monoclinic intermetallic Ba3YPd4 in P2_1/m | r2SCAN | net moment: 0.00 μB per formula unit
cubic Cu6MnO8 (copper manganese oxide) in Fm-3m | vdW-DF2 | magnetic moment: 1.91 μB/formula unit